When ScBe3As3 (space group R-3, #148) is calculated with r2SCAN+rVV10, the crystal elongation from the Wulff construction is 1, the Wulff shape flatness is 1, the percentage area of the main crystallographic form in the equilibrium habit is 61 %, the area-averaged γ of the equilibrium crystal shape (ECS) is 0.768 J m⁻², the E_form (5 nm NP) is -0.503 eV/atom and the sphericity Ψ of the equilibrium particle shape is 0.89.